We ran DFT (r2SCAN) on RhCo7 (space group P-6m2, #187) and found that its unit cell volume (Z = 1) is 89.28 Å³.
When RhFe7Nb2Hf2 (space group R3m, #160) is calculated with DFT (r2SCAN), the unit cell volume (hexagonal axes) is 516.6 Å³ and the number of formula units Z is 3.
We ran vdW-DF-C09 on strontium diazenide (space group I4/mmm, #139) and found that its cell volume is 88.38 Å³ and its number of formula units Z is 2.
When Cs4Pb4BrCl11 (space group Pm) is calculated with PET-OMAD-S+D3(BJ) (machine-learned potential), the unit cell volume is 617.5 Å³ and the number of atoms in the cell is 20.
When Ge3Si3N8 (space group Imm2) is calculated with DFT (PBEsol), the unit cell volume is 255.0 Å³, the number of formula units Z is 2 and the volume per atom is 9.107 Å³.
When La2ZnSi3 (space group P-6m2) is calculated with DFT (r2SCAN), the volume of the unit cell (6 atoms) is 131.8 Å³ and the volume per atom is 21.96 Å³.
When SnAl4Ag3La2 (space group P-4m2, #115) is calculated with DFT (r2SCAN), the unit cell volume (10 atoms) is 218.6 Å³ and the volume per atom is 21.86 Å³.
When CdMg5Te6 (space group Pm, #6) is calculated with hybrid DFT (HSE06), the cell volume V (12 atoms) is 408.2 Å³.
When GaZn2Ti3 (space group P4/mmm, #123) is calculated with r2SCAN+rVV10, the unit cell volume (Z = 1) is 91.56 Å³ and the volume per atom is 15.26 Å³.
We ran PET-OMat-S+D3(BJ) (machine-learned potential) on CdCaI4 (space group C2/m, #12) and found that its unit cell volume (Z = 2) is 451.6 Å³.
We ran SevenNet-0 (machine-learned potential) on FeOsP2 (space group Pmc2_1, #26) (remark: doubtful: it relaxed to a cell whose proportions differ from the given one's by over 8%) and found that its unit cell volume (8 atoms) is 100.1 Å³.
When CdB2C2 (space group Pnnm, #58) is calculated with DFT (PBEsol), the cell volume (10 atoms) is 106.7 Å³.